Simulation summary

hexagonal Ga3Pu; r2SCAN meta-GGA; Pu 6d partial density of states at the Fermi level per eV per Pu atom 0.34; Pu 5f partial density of states at the Fermi level per eV per Pu atom 1.65; Ga 4s partial density of states at the Fermi level per eV per Ga atom 0.032; Ga 4p partial density of states at the Fermi level per eV per Ga atom 0.19
orthorhombic Hg2Pd3Se in Cmcm; r2SCAN meta-GGA; ρ 11.80 g/cm³; E_compound − E_competing phases 195 meV atom⁻¹; cohesive energy per atom 2.71 eV per atom; density of states at the Fermi level 0.54 per eV per atom